DFT results

compound & symmetry & method & nearest neighbours (H–O) [Å] & nearest neighbours (H–N) [Å] & nearest neighbours (C–H) [Å] & nearest neighbours (C–C) [Å] & nearest neighbours (C–O) [Å] & nearest neighbours (H–Cl) [Å] \\
\hline
triclinic C19H18ClNO & P-1, no. 2 & r2SCAN+rVV10 & 0.98 & 1.04 & 1.08 & 1.38 & 1.41 & 2.08 \\